Simulation summary

When Fm-3m YP(100) on F-43m BeSe(110) is calculated with r2SCAN+rVV10, the shortest nearest-neighbour distance across the interface is 2.28 Å and the interface dipole (ID) is -0.404 eV.